Calculated properties

According to hybrid DFT (HSE06), delta-AuSn [P63/mmc] has an energy of formation of -0.14 eV/atom. When it is measured, the formation enthalpy is -30.45 kJ/mol (Δ, 273 K).
According to DFT (r2SCAN), PbRb2O3 [Cmc21] has an elastic constant (C11) of 69.9 GPa, an elastic constant (C12) of 32.9 GPa, an elastic constant (C13) of 13.4 GPa, an elastic constant (C22) of 62.0 GPa, an elastic constant (C23) of 31.3 GPa and an elastic constant (C33) of 109 GPa.